Calculations on C8H10 (space group P21/c) with r2SCAN+rVV10 yield a shear modulus of 5.3 GPa, a Young's modulus of 13.4 GPa, a Poisson ratio of 0.27, a density of 1.17 g/cm³, a hydrostatic bulk modulus of 9.7 GPa and a universal anisotropy index of 0.70. Calculations on a neutral gold vacancy defect (site 2 of 2) in MnPd12Au3 (space group P4/mmm) (32-atom cell) with r2SCAN meta-GGA (remark: doubtful) yield a net spin moment of the cell of 13.4 μB. Calculations on cadmium pyrophosphate (space group C2/m) (on the lattice of Co2P2O7) with r2SCAN meta-GGA yield a lowest optical phonon at the zone centre (negative if imaginary) of -69.84 cm⁻¹. Calculations on S vacancy in CuScHfS4 (space group Imma) (site 8i at 0.24 0.25 0.01, in the growth that favours it most) with r2SCAN with HSE06 band edges (remark: further charges may be stable) yield a formation energy with Fermi level in mid gap of 1.29 eV. Calculations on La4ZnSb2 (space group I-42d) with r2SCAN+rVV10 yield a net magnetic moment of 0.00 μB per atom. Calculations on HfRhPdAg (space group Pmmm) with DFT (PBEsol) yield a formation energy of -0.64 eV per atom. With r2SCAN meta-GGA, we obtain for La3ZnSn2 (space group Pnma) an electrons per atom (filled shells, Sn 5s) of 1.4, a band centre from the Fermi level (filled shells, Sn 5s) of -7.17 eV, an electrons per atom (filled shells, Sn 5p) of 3.2 and a band centre from the Fermi level (filled shells, Sn 5p) of -1.69 eV. Calculations on Mn3GaVSe8 (space group R3m) (+1% biaxial strain in the (0001) plane) with DFT-LDA yield a density of states within about 0.4 eV of the Fermi level of 0.534 states/eV per atom, a spin polarisation near the Fermi level of -37.35 % and a largest spin moment on one atom of 1.970 μB. Calculations on MgAu on top of AlN(0001) with r2SCAN with HSE06 band edges (remark: this method failed its lab check) yield an electron barrier of 2.39 eV and a hole barrier of 3.22 eV. Calculations on the 99Ru Mössbauer spectrum of Mn3Ru (space group Cmcm) with r2SCAN meta-GGA yield an isomer shift against Ru metal (Ru) of -0.12 mm/s, a quadrupole coupling (Ru) of -0.02 mm/s, a field gradient Vzz (Ru) of -0.30 ×10²¹ V/m² and a field gradient's asymmetry (Ru) of 0.41. With r2SCAN+U, we obtain for Zn2FeCr3O8 (space group R-3m) (at 600 K) a lattice thermal conductivity of 14 W/(m K), an isotopically pure lattice thermal conductivity of 15 W/(m K), a lattice thermal conductivity in 100 nm grains of 7.7 W/(m K), a lattice thermal diffusivity of 4.0 mm²/s, an isochoric heat capacity of 3.66 MJ/(m³ K) and a heat capacity weighted anharmonic linewidth percent of frequency of 1.8. With PBEsol+DMFT, we obtain for WRu2Pt (space group P4/mmm) a largest lasting moment of a d shell in the paramagnet of 0.062 μB, a largest instantaneous moment of a d shell of 1.530 μB and a mass enhancement of the quasiparticles of 1.125. With r2SCAN with HSE06 band edges, we obtain for Mn on Ga's site in AgGa3As2Se2 (space group P-4m2) (site 2f at 0.5 0.5 0.26) a unpaired electrons (charge 0) of 4 and a unpaired electrons (charge -1) of 5. Calculations on a carbon substitutional on antimony in anti-Ruddlesden-Popper Ca4Sb2O (space group I4/mmm) with r2SCAN+rVV10 with HSE06 band edges yield a zero phonon line (electron capture at charge 0) of 1.08 eV, a relaxation energy (electron capture at charge 0) of 0.38 eV, a mean phonon energy (electron capture at charge 0) of 29 meV, a lower bound on the Huang Rhys factor (electron capture at charge 0) of 13.1, a classical barrier to nonradiative capture (electron capture at charge 0) of 0.32 eV and an emission peak if radiative (electron capture at charge 0) of 0.70 eV. With r2SCAN meta-GGA, we obtain for V2O5 (space group Cc) (remark: signs depend on the cell's orientation) a piezoelectric strain coefficient (d31) of -1.6 pC/N, a piezoelectric strain coefficient (d32) of -0.9 pC/N, a piezoelectric strain coefficient (d33) of -26.1 pC/N and a piezoelectric strain coefficient (d35) of -26.4 pC/N. With r2SCAN+rVV10 with HSE06 band edges, we obtain for a promethium substitutional on yttrium in YSbS3 (space group P21/m) (in the growth that favours it most) a formation energy with Fermi level in mid gap of 0.13 eV.